Simulation summary

1. Sc$_2$Rh$_4$TlAl in P4/mmm, #123: HSE cell volume 125.4 Å³, number of atoms in the cell 8
2. HfSc$_2$B$_6$ in P6/mmm, #191: HSE12 cell volume (9 atoms) 89.04 Å³